Calculated properties

r2SCAN predicts that the (101) face of lanthanum nickel silicide (LaNi₂Si₂) in I4/mmm (outermost layer Si, subsurface Ni) has a displacement of surface silicon atoms away from the middle of the slab of -0.08 angstrom.
r2SCAN predicts that a random mixed crystal of Ca₀.₇₄₃Ba₀.₂₅₇F₂ in Fm3̄m has an avg. NN spacing (Ba–F) of 2.60 angstrom and an avg. NN spacing (Ca–F) of 2.40 angstrom.
r²SCAN+rVV10 gives C₂₁H₁₉P in P1 an energy above hull (E_hull) of 160 meV/atom, an energy of cohesion of 5.11 eV/atom and a calculated density of 1.32 g/cm^3.
r²SCAN+rVV10 gives the (105) PbSbO₂I surface in I4mm a γ_surf of 0.41 J/m².
r2SCAN predicts that Mg2Ni3IrSi4 in P-4m2 has a DOS at E_F with SOC of 0.31 per eV per atom and a spin-orbit-corrected cohesive energy E_coh of 4.70 eV/atom.
r2SCAN gives gold boride (Au₂B) in Pnnm a heat of formation of 0.51 eV/atom.
r²SCAN+rVV10 predicts that Sr2Ca2SbAsO in I4mm (at 300 K) has a median mean free path of heat-carrying phonons of 31 nm, a median group speed of heat-conducting phonon modes of 2.6 km s⁻¹ and a τ_median of heat-conducting phonons of 11 ps.
r2SCAN predicts that La₅Ni₆ intermetallic in Cmmm has an unscreened Drude plasma frequency ħω_p of 3.25 eV, a minimum unscreened plasma energy over polarizations of 2.17 eV, a lowest plasmon energy of 10.56 eV, a plasmonic quality factor −ε_1/ε_2 at 633 nm of 0.14, a solar absorptance α_s (opaque) of 39 % and a visible light transmittance of a 10 nm film of 21 %.
HSE06 predicts that cesium silver scandium iodide (Cs₂AgScI₆) in Fm3̄m has a theoretical band gap E_g of 3.13 eV.
r2SCAN gives Hf6WBi2 in P-62m a first-neighbor distance r(Hf–W) of 2.70 angstrom and a first-neighbor distance r(Hf–Bi) of 3.03 angstrom.
PBEsol predicts that LiAgCdSiSe₃Te in P1 (remark: doubtful) has a total (electronic + ionic) dielectric constant of 10.6.
r2SCAN gives potassium sodium yttrium chloride (KNa₂YCl₆) in R3 a lowest Γ-point phonon frequency excluding acoustic modes (imaginary reported as negative) of 65.53 cm^-1, a relative permittivity ε_r (electronic contribution, averaged over directions) of 2.477, a direction-averaged n(0) of 1.574 and a birefringence (n_e − n_o) of -0.002.
PET-OMAD-S (machine-learned potential) predicts that Sc2In2AlN5 in R-3m has a mean atomic volume of 11.1 Å^3/atom.
r²SCAN+U gives MnGaTaO6 in P42nm (at 600 K) a κ_L ∥ a (within one 100 nm grain) of 3.8 W/mK, a phonon thermal conductivity in the b direction inside one 100 nm grain of 3.8 W/mK and a c-axis lattice thermal conductivity of a single 100 nm grain of 3.5 W/mK.
Boltzmann equation in the hybrid HSE06, with Nd's mass set to 88.9 predicts that CaNdYBeO₅ in Pna2₁ (temperature: 300, mass of: Nd, mass: 88.9) has a HSE06 Boltzmann-transport mean phonon thermal conductivity at 300 K with mass substitution on one element of 3.85 W/mK, a κ_L along the highest-κ_L direction with one element's mass modified (BTE, HSE06, 300 K) of 4.21 W/mK, a smallest principal value of the HSE06 BTE lattice thermal conductivity tensor at 300 K with the mass of one element artificially altered of 3.36 W/mK, a phonon thermal conductivity anisotropy (highest/lowest direction) at 300 K from the Boltzmann equation in HSE06, with mass substitution on one element of 1.25, an average isotopically pure lattice thermal conductivity at 300 K (BTE, HSE06, atomic mass of one element changed) of 3.88 W/mK and an average phonon linewidth-to-frequency ratio at 300 K from the HSE06 Boltzmann transport equation with the mass of one element altered of 2.04 %.
r²SCAN+rVV10 predicts that LiMgMnIn12Al2As16 in Fmm2 has a heat of formation of -0.40 eV/atom.
r2SCAN gives LuNiZn₄ intermetallic in P6̄m2 a volume-normalized absorption cross section of a small nanosphere in water (400–700 nm) of 19 μm²/μm³ and a volume-normalized absorption cross section of a small nanosphere in water (700–1350 nm) of 6.7 μm²/μm³.
r2SCAN predicts that rubidium thallium bismuth fluoride (Rb₂TlBiF₆) in P2₁/c has a theoretical band gap E_g of 4.05 eV.
HISS gives a neutral Ba-site vacancy (V_Ba) in Ba₂SrPd₉ intermetallic in C2/m (simulation box of 36 atoms) (remark: doubtful: the average over energy may be far from the value at the Fermi level itself, and can even change the other way) a near-Fermi-level density of states (DOS, window half-width ≈ 0.4 eV) of 0.581 states/eV per atom.
AMSET without the carriers' screening of phonons (r²SCAN's bands fitted to HSE06's, with spin-orbit coupling) predicts that CuAgAsP₃ in P2₁ (temperature: 600, bands: hse06, carriers: holes, doping: 19) has an AMSET-calculated hole mobility μ_h at 600 K of 197 cm² V⁻¹ s⁻¹, a second-best-axis μ_p at 600 K computed with AMSET of 222 cm² V⁻¹ s⁻¹, a Fröhlich scattering fraction for holes in the impurity-free crystal at 600 K of 57 %, a hole POP scattering rate at 600 K (undoped crystal) of 9.2 per ps, a μ_p from AMSET at 600 K and 10¹⁹ holes/cm³ of 111 cm² V⁻¹ s⁻¹ and an AMSET electrical conductivity at 600 K for a hole concentration of 10¹⁹ cm⁻³ of 177 S/cm.
r2SCAN gives Gd2O2(CN2) in P-3m1 a hole effective mass m_h* in the (001) plane of 3.0 m_e and a c-axis hole effective mass of 3.5 m_e.
r2SCAN predicts that molybdenum oxytrifluoride in P2₁/c has a heat of formation of -2.55 eV/atom.
r2SCAN predicts that Zn2Si in Fm-3m has a near-Fermi-level density of states (DOS, window half-width ≈ 0.4 eV) of 0.199 states/eV per atom, a Voigt–Reuss–Hill shear modulus of 31.21 GPa, a Young's modulus (Voigt–Reuss–Hill average) of 83.17 GPa, an elastic stiffness coefficient c11 of 111.3 GPa, an elastic stiffness coefficient c12 of 68.34 GPa and an elastic stiffness coefficient c44 of 40.09 GPa.
r2SCAN gives Pd9Pt2Ag in P4/mmm a ρ × λ (worst axis) of 9.26 ×10⁻¹⁶ Ω m² and a current spin polarization of 13 %.
r2SCAN predicts that strontium nickel phosphide (SrNi₂P₂) in I4/mmm (ε_biax = +1.2% in the (110) plane) has a near-Fermi-level density of states (DOS, window half-width ≈ 0.2 eV) of 0.603 states/eV per atom, a strain energy per atom of 1.531 meV/atom and a mean in-plane normal stress in the tension-positive convention of 1.287 GPa.
HSE06+D3 predicts that orthoferrite TbFeO₃ (remark: 4f moments left out) has a Fe spin moment of 3.96 Bohr magnetons. Experiment gives it an ordered moment of 4.8 μB (for Fe, 1.5 K, neutron diffraction).
r2SCAN gives the (001) face of TiPt₂ intermetallic in Immm a work function Φ of 5.03 eV.
HSE06 gives Tl3Mg2NiF9 in P-3m1 a maximum absolute site-projected moment within Ni spheres of 1.78 Bohr magnetons.
AFQMC predicts that RbCaCO₃F in P6̄m2 has an energy of cohesion of 5.349 eV/atom.
HSE06 predicts that the complex formed by As on the Ga site and As on the Ga site (As_Ga–As_Ga) in zinc-blende gallium arsenide in F4̄3m (remark: the host may rearrange around As_Ga–As_Ga(0)) has a pair binding energy for As_Ga⁰ + As_Ga⁰ ⇌ (As_Ga–As_Ga)⁰ (energy released on pairing) of 0.36 eV.
r²SCAN with HSE06 band edges gives N on the Ga site (N_Ga) in ordered In₀.₂₅Ga₀.₇₅N in Cm (Wyckoff 2a, (x, y, z) = (0.5, 0, 0.5), μ_i fixed by the compound's decomposition products) (remark: further charges may be stable) a ΔE_f(q = +2) with the Fermi energy at the VBM of 4.05 eV, a ΔE_f(q = +1) with the Fermi energy at the VBM of 4.82 eV and a ΔE_f(q = 0) with the Fermi energy at the VBM of 6.31 eV.
r2SCAN predicts that antiperovskite Sc₃SnC has an electric field gradient V_zz at Sc of -11.1 ×10²¹ V/m², an electric field gradient asymmetry η at the scandium nucleus of 0.00, a magnitude of the Sc quadrupole coupling constant of 59.0 MHz, a frequency of the uppermost Sc NQR line of 12.6 MHz, an electric field gradient V_zz at Sn of 0.00 ×10²¹ V/m² and an electric field gradient V_zz at C of 0.00 ×10²¹ V/m².